| Crystal | Space group | Case | Method | Remark | Result |
|---|---|---|---|---|---|
| CrN (chromium mononitride) | I4₁md | - | r2SCAN | - | average Bader volume of Cr 7.7 Å3; average Bader volume of N 8.8 Å3 |
| SrLaAlVO₆ | I4̄ | - | r2SCAN+U | - | site magnetic moment (max.) 0.77 μB; spontaneous magnetization 0.00 T; lowest energy among non-FM spin configurations, referenced to FM -5.9 meV per magnetic atom |
| Sc₃CuIn₃Si₂ | P6̄2m | - | r2SCAN | - | mean atomic volume 19 Å³ per atom |
| Nb₃Te(100) covered by Mg(101̄0) | - | - | r2SCAN+rVV10 | - | work of separation W_sep 2.30 J/m^2; minimum distance across the interface d_min 2.78 angstrom; work function difference (Mg minus Nb₃Te) -0.219 eV |
| Sc₂Se₃ (scandium(III) selenide) | P2₁/m | - | PET-OMat-S (machine-learned potential) | - | wavenumber of the lowest-lying optical phonon at the Brillouin zone centre (negative if imaginary) 57.60 cm⁻¹; isotropic average of the lattice thermal conductivity tensor at room temperature 2.843 W m-1 K-1; isotropic average of the lattice thermal conductivity tensor at room temperature in the absence of isotopic disorder 2.873 W m-1 K-1 |
| cubic BaFeO₃ | Pm3̄m | - | r2SCAN+U | - | Fe magnetic moment 3.60 μB; O magnetic moment 0.03 μB |
| Tl₃NbSe₄ | I4̄3m | - | r2SCAN+rVV10 | - | lattice vibrational free energy at 50 K 15 meV/atom; lattice vibrational free energy at 100 K 4 meV/atom; lattice vibrational free energy at 200 K -33 meV/atom; lattice vibrational free energy at 298 K -82 meV/atom; lattice vibrational free energy at 600 K -276 meV/atom; lattice vibrational free energy at 1000 K -592 meV/atom |
| Zr₂RuRh | Fm3̄m | - | HSE06 | doubtful: it includes the strain energy of another functional's geometry | formation energy per atom -0.9 eV atom⁻¹ |
| RbBaZn₂F₈ | I4̄ | - | HSE06 | - | theoretical spin-resolved band gap (one channel) 7.57 eV |
| γ-silicon nitride | - | Nᵢ defect | r2SCAN with HSE06 band edges | further charges may be stable | number of unpaired spins in charge state +3 0.00; number of unpaired spins in charge state +1 0.00; number of unpaired spins in charge state 0 1; number of unpaired spins in charge state -1 0.00 |
| Tl2MnSiSe4 | I-42m | - | LDA | - | magnetic moment 0.0 μB per atom |
| Na₃AsSe₃ | P2₁3 | (110) surface plane | r2SCAN+rVV10 | - | surface energy γ 0.4 J/m^2 |